In8Ag4Sr in I4/mmm
functional: r2SCAN meta-GGA
L*: 90
CIE 1976 a* coordinate: 1
b*: 0.00
C*_ab: 1

Gd3CCl3 in I4_132
functional: r2SCAN meta-GGA
L*: 51
CIE 1976 a* coordinate: 3
b*: 0.00
C*_ab: 3

Pt8B2P in C2/m
functional: r2SCAN meta-GGA
L*: 79
CIE 1976 a* coordinate: -1
b*: 0.00
C*_ab: 1

YCu4As2 in P42/mnm
functional: r2SCAN meta-GGA
L*: 76
CIE 1976 a* coordinate: -3
b*: -1
C*_ab: 3

CaC6 in P6_3/mmc
functional: r2SCAN meta-GGA
L*: 86
CIE 1976 a* coordinate: -2
b*: 8
C*_ab: 9

SnAuAg2S4 in I-42m
functional: r2SCAN meta-GGA
L*: 54
CIE 1976 a* coordinate: 1
b*: 8
C*_ab: 8

Sr5In4Ga in P4/mmm
functional: r2SCAN meta-GGA
L*: 80
CIE 1976 a* coordinate: 9
b*: -5
C*_ab: 10

Pt2MnIn in I4/mmm
functional: r2SCAN meta-GGA
L*: 77
CIE 1976 a* coordinate: 2
b*: 3
C*_ab: 4

Pd4Ba2GeSb3 in P-4m2
functional: r2SCAN meta-GGA
L*: 76
CIE 1976 a* coordinate: 3
b*: 34
C*_ab: 34

CaAuSb in R3m
functional: r2SCAN+rVV10
L*: 73
CIE 1976 a* coordinate: -2
b*: 1
C*_ab: 2

GaMn2N in P6_3/mmc
functional: r2SCAN meta-GGA
L*: 77
CIE 1976 a* coordinate: 1
b*: 4
C*_ab: 4

TmAgSn in P-62m
functional: r2SCAN meta-GGA
L*: 76
CIE 1976 a* coordinate: -2
b*: -1
C*_ab: 3

Al8Au3Y3 in C2/m
functional: r2SCAN meta-GGA
L*: 80
CIE 1976 a* coordinate: -1
b*: 1
C*_ab: 1

CuAl2S4 in Fd-3m
functional: r2SCAN meta-GGA
L*: 33
CIE 1976 a* coordinate: 0.00
b*: -16
C*_ab: 16

Al3CoHf2 in P6_3/mmc
functional: r2SCAN meta-GGA
L*: 78
CIE 1976 a* coordinate: -1
b*: 3
C*_ab: 3

GaAuCuMg in F-43m
functional: r2SCAN meta-GGA
L*: 84
CIE 1976 a* coordinate: -1
b*: -6
C*_ab: 6